First-principles data

r²SCAN predicts that CoIr2Ga3 in P4/mmm has a net magnetization of 0.00 μ_B/atom.
r²SCAN gives cubic VAmSr2O6 in Fm-3m a net magnetization of 0.60 μ_B/atom.
HSE06 predicts that triclinic Mo2MnMgO8 in P-1 (superlattice, 2/2 stacking) (remark: not the ground state) has a net magnetization of 0.42 μ_B/atom.
rSCAN gives NaCoRhF6 in P312 (on the lattice of AgCoRhF6) a net magnetization of 0.33 μ_B/atom.
r²SCAN predicts that orthorhombic CuCo5Ti6 in Immm has a net magnetization of 0.29 μ_B/atom.
r²SCAN+rVV10 gives Co2NiIn2 in R3m a net magnetization of 0.73 μ_B/atom.
r²SCAN predicts that hexagonal FeMn2HoB2 in P6/mmm (remark: 4f moments left out) has a net magnetization of 1.06 μ_B/atom.
r²SCAN predicts that monoclinic V2TiLi3O6 in C2/m has a net magnetization of 0.00 μ_B/atom.
r²SCAN predicts that orthorhombic RhAgCo6Ir4 in Fmm2 has a net magnetization of 1.04 μ_B/atom.
GGA-PBEsol predicts that tetragonal MnFe6Ge in P4/mmm has a net magnetization of 1.54 μ_B/atom.
HSE06 predicts that Ba2MnSi2O7I in P4bm has a net magnetization of 0.00 μ_B/atom.
optB88-vdW+U gives rhombohedral VInO2 in R-3m (+4.5% shear, axes [0001] and [1-100]) a net magnetization of 0.50 μ_B/atom.
r²SCAN+U predicts that cubic V3HfInRb2O12 in P2_13 has a net magnetization of 0.00 μ_B/atom.
r²SCAN predicts that tetragonal ReScMgN4 in P4_122 has a net magnetization of 0.00 μ_B/atom.
r²SCAN+rVV10 gives tetragonal Pt6IrMn in I4/mmm ((001) in-plane biaxial strain of +2.4%, no out-of-plane cell relaxation) a net magnetization of 0.00 μ_B/atom.
r²SCAN predicts that MgCdS2 in I-42d has a net magnetization of 0.00 μ_B/atom.